Compound  Space group  Case  Method  Remark  Result
cubic perovskite SrTiO3  -  Zr substituting for Sr  DD-RSH-CAM  further charges may be stable; The perfect crystal gains by a distortion that a defect or a carrier set off in another calculation, so it is probably unstable at 0 K, and these numbers are for the undistorted form  0–0 transition energy for hole capture starting from charge state +1 3.73 eV; structural relaxation energy after a defect of charge +1 captures a hole 1.03 eV; avg. phonon energy (h⁺ capture at q = +1) 94 meV; Huang–Rhys factor S (lower bound, hole capture, q = +1) 11.0; emission maximum assuming radiative hole capture by a center of charge +1 2.69 eV
B-Nb2O5  -  interstitial Nb  HSE06  further charges may be stable  0–0 transition energy for hole capture starting from charge state +4 3.11 eV; structural relaxation energy after a defect of charge +4 captures a hole 1.11 eV; avg. phonon energy (h⁺ capture at q = +4) 68 meV; Huang–Rhys factor S (lower bound, hole capture, q = +4) 16.4; classical barrier for nonradiative hole capture in charge state +4 0.90 eV; emission maximum assuming radiative hole capture by a center of charge +4 2.00 eV
θ-Al2O3  C2/m  interstitial O  DD-RSH-CAM  further charges may be stable  0–0 transition energy for hole capture starting from charge state -1 4.81 eV; structural relaxation energy after a defect of charge -1 captures a hole 3.17 eV; avg. phonon energy (h⁺ capture at q = -1) 57 meV; Huang–Rhys factor S (lower bound, hole capture, q = -1) 55.6; classical barrier for nonradiative hole capture in charge state -1 0.21 eV; emission maximum assuming radiative hole capture by a center of charge -1 1.64 eV
orthorhombic SiSe2  -  B substituting for Si  DD-RSH-CAM  -  ZPL position for electron capture by a center of charge 0 2.31 eV; relaxation energy for electron capture in charge state 0 0.14 eV; free-to-bound emission peak (radiative electron capture, initial q = 0) 2.18 eV; luminescence band width at 300 K for capture of an electron by the defect with charge 0 0.20 eV
HgZnS2  Cm  Fe substituting for Zn, site 2a at 0.49 0 0.48  r²SCAN with HSE06 band edges  further charges may be stable  0–0 transition energy for hole capture starting from charge state 0 0.94 eV; structural relaxation energy after a defect of charge 0 captures a hole 0.26 eV; avg. phonon energy (h⁺ capture at q = 0) 32 meV; Huang–Rhys factor S (lower bound, hole capture, q = 0) 8.1; classical barrier for nonradiative hole capture in charge state 0 0.46 eV; emission maximum assuming radiative hole capture by a center of charge 0 0.69 eV
Zn2OS  I-42d  Li substituting for Zn  r²SCAN with HSE06 band edges  further charges may be stable  ZPL position for electron capture by a center of charge 0 1.94 eV; relaxation energy for electron capture in charge state 0 0.68 eV; mean phonon energy of the q → q − 1 electron-capture transition with q = 0 35 meV; lower limit of the Huang-Rhys parameter for electron capture at q = 0 19.2; configuration-coordinate crossing-point barrier for electron capture by the 0 charge state 0.58 eV; free-to-bound emission peak (radiative electron capture, initial q = 0) 1.26 eV
SrMg2As2  P-3m1  O substituting for As  r²SCAN+rVV10 with HSE06 band edges  -  0–0 transition energy for hole capture starting from charge state 0 1.49 eV; structural relaxation energy after a defect of charge 0 captures a hole 0.40 eV; avg. phonon energy (h⁺ capture at q = 0) 36 meV; Huang–Rhys factor S (lower bound, hole capture, q = 0) 11.2; classical barrier for nonradiative hole capture in charge state 0 0.74 eV; emission maximum assuming radiative hole capture by a center of charge 0 1.09 eV